| formula | space group | system | method | result |
|---|---|---|---|---|
| Mg₄CdZnS₆ | P2/m, No. 10 | under 4 GPa | optB86b-vdW | electron effective mass 0.31 electron masses |
| TiSnS₄ | Imma, No. 74 | 1/1 superlattice | PBEsol | formation energy -0.8 eV per atom |
| CaZrIr2Al | I-4m2 | - | r2SCAN | reflectance (450 nm) 50 %; reflectance (550 nm) 44 %; reflectance (633 nm) 49 %; reflectance (650 nm) 48 % |
| C12H8Br2CoN4 | P-1 | - | r2SCAN+rVV10 | calculated band gap 1.6 eV |